With r2SCAN with spin–orbit coupling, we obtain for VFe3Co (space group P21/m) an orbital magnetic moment of vanadium with spins along the b axis of -0.025 μB and an orbital magnetic moment of cobalt with spins along the b axis of 0.063 μB.

With r2SCAN+rVV10, we obtain for C14H18ClNO2 (space group P-1) an average C Bader charge of 0.22 e, an average H Bader charge of 0.03 e, an average O Bader charge of -1.20 e, an average N Bader charge of -1.09 e and an average Cl Bader charge of -0.28 e.

With r2SCAN+rVV10, we obtain for the (100) surface of CaFeO3 (space group Pnma) (5.3 Å film) a VBM depth below vacuum of 6.13 eV.

With r2SCAN meta-GGA, we obtain for Na3Os5Pb2 (space group P21/c) a formation enthalpy of -0.03 eV per atom.

With r2SCAN meta-GGA, we obtain for Cu2GaAlS4 (space group I-4) a first-neighbor distance r(Al–S) of 2.27 angstrom, a first-neighbor distance r(Ga–S) of 2.29 angstrom and a first-neighbor distance r(Cu–S) of 2.30 angstrom.

Calculations on Cd 3d5/2 in CdAs2 (space group I4122) with HSE06 hybrid DFT yield a core-level-to-VBM binding energy difference of 402.17 eV.

Calculations on the calcium self-interstitial (Ca_{i}) in CaV2O6 (space group C2/m) (in the growth that favours it most) with r2SCAN with HSE06 band edges (remark: further charges may be stable) yield an E_form at the VBM (q = +2) of -4.76 eV and an E_form at the VBM (q = +1) of -1.57 eV.

With PBEsol+SOC, we obtain for FrK2F3 (space group P-3m1) (remark: doubtful: it includes the strain energy of another functional's geometry) a formation enthalpy of -2.65 eV per atom.

Calculations on CaCu (space group Pnma) with r2SCAN meta-GGA yield a shortest Cu–Cu bond length of 2.44 angstrom and a first-neighbor distance r(Ca–Cu) of 2.99 angstrom.

Calculations on Ta3AlC2 (space group P63/mmc) with PET-OMAD-S (machine-learned potential) (remark: without LO-TO splitting) yield a highest phonon wavenumber at q = 0 (without LO–TO splitting) of 653 cm⁻¹.

With r2SCAN with HSE06 band edges, we obtain for strontium replacing silver (Sr_{Ag}) in Ag2VO2(AsO4) (space group P-1) (site 2i at 0.31 0.6 0.65) (remark: further charges may be stable) a no-phonon line energy for hole trapping by the defect in charge state 0 of 2.34 eV, a reorganization energy for hole capture by the q = 0 defect of 0.60 eV, an average vibrational quantum for hole capture by a center of charge 0 of 76 meV, a Huang–Rhys factor (lower bound) for hole capture in the 0 charge state of 8.0, a classical barrier height Eb for nonradiative h⁺ capture at q = 0 of 1.25 eV and a PL peak position for radiative hole capture by the 0 charge state of 1.74 eV.

With r2SCAN meta-GGA, we obtain for La6Sn3N2 (space group I4/mmm) a mean Bader atomic volume of lanthanum of 24.7 Å^3, a mean Bader atomic volume of tin of 49.0 Å^3 and a mean Bader atomic volume of nitrogen of 17.4 Å^3.

Calculations on Zr2Pd on InAlAs2(110) with r2SCAN with HSE06 band edges (remark: this method failed its lab check) yield a Schottky barrier Φn of 0.29 eV and a Schottky barrier Φp of 1.07 eV.

With r2SCAN meta-GGA, we obtain for CeAuSn (space group P63/mmc) a density of states at the Fermi level of 0.24 per eV per atom.

With r2SCAN meta-GGA, we obtain for HgAl2S4 (space group I-4) a mean onsite force constant of the mercury atoms of 72 N/m, a mean onsite force constant of the aluminum atoms of 206 N/m and a mean onsite force constant of the sulfur atoms of 151 N/m.

Calculations on Ca(NH3)2(BH4)2 (space group Pbcn) with r2SCAN+rVV10 (remark: without LO-TO splitting) yield a highest phonon wavenumber at q = 0 (without LO–TO splitting) of 3543 cm⁻¹.

Calculations on the (110) face of MgCo2S4 (space group Fd-3m) (MgCoS2 termination above S) with r2SCAN meta-GGA yield a work function φ of 5.10 eV.

Calculations on BaCrC (space group P4/nmm) with r2SCAN+rVV10 yield a number of interstitial electrons per formula unit of 0.10.

With r2SCAN meta-GGA, we obtain for ZrRu6P4 (space group P-6m2) a (ρλ)_max (worst transport axis) of 36.1 ×10⁻¹⁶ Ω m².

Calculations on NbNi7Pt4 (space group P-1) with r2SCAN meta-GGA yield a magnetic polarization J of 0.35 T and a spin polarization at the Fermi level of -51 %.

Calculations on HfNiSi (space group Pnma) with r2SCAN meta-GGA yield a formation enthalpy of -0.91 eV per atom.

Calculations on Ca3Pd4Sn2 (space group C2/m) with r2SCAN meta-GGA yield a density of states at the Fermi level of 0.39 per eV per atom.

Calculations on a self-trapped hole polaron in Bi3(TeO6)(BO3) (space group P63) with r2SCAN meta-GGA yield an EST of 0.33 eV, a trap level above the valence band edge of 1.10 eV, a lattice distortion energy of 0.77 eV and a hopping barrier of 0.09 eV.

With r2SCAN meta-GGA, we obtain for Sr8CuGa2 (space group C2/m) an elastic tensor component C46 of 2.7 GPa.

Calculations on C5H4Br13Cu5N (space group P-1) with r2SCAN+rVV10 yield a mean Bader atomic volume of nitrogen of 13.7 Å^3, a mean Bader atomic volume of hydrogen of 5.1 Å^3, a mean Bader atomic volume of copper of 12.4 Å^3, a mean Bader atomic volume of carbon of 9.8 Å^3 and a mean Bader atomic volume of bromine of 33.5 Å^3.

Calculations on La2Ni2GeSi (space group P4mm) with r2SCAN meta-GGA yield a magnitude of CQ(Ge) of 9.38 MHz, a highest nuclear quadrupole resonance frequency of germanium of 1.56 MHz, an electric field gradient (EFG) Vzz at silicon nuclei of 0.53 ×10²¹ V/m² and an EFG asymmetry parameter η at the Si site of 0.00.

With r2SCAN meta-GGA, we obtain for Ba2LaNbO6 (space group C2/m) a frequency of the strongest IR mode of 161 cm⁻¹, a maximum IR mode intensity of 1792 km/mol, a summed IR intensity ΣI_IR of 13597 km/mol and a max. polar LO freq. of 664 cm⁻¹.

With r2SCAN with spin–orbit coupling, we obtain for Y2MnFe (space group R3m) a Fe orbital magnetic moment (spin quantization axis along a) of 0.049 μB.

With r2SCAN+U, we obtain for Cr2TeO6 (space group P42/mnm) (at 600 K) a phononic part of the thermal conductivity for heat flow along the crystallographic a axis of 16 W/m-K, a lattice thermal conductivity along [010] of 16 W/m-K and a lattice thermal conductivity κl in the c direction of 22 W/m-K.

Calculations on Pt2In3 (space group P-3m1) with r2SCAN meta-GGA yield a D_calc of 12.13 g/cc, an energy relative to the most stable decomposition products of 14 meV atom⁻¹, a cohesive energy of 4.31 eV per atom and a D(EF) of 0.20 per eV per atom.

With r2SCAN+rVV10, we obtain for C2HK5N4 (space group P4/ncc) (remark: without LO-TO splitting) a highest phonon wavenumber at q = 0 (without LO–TO splitting) of 2074 cm⁻¹.

With r2SCAN meta-GGA, we obtain for Ag3PO4 (space group Pmn21) a ΔE(VB1–VB2) of 0.00 eV.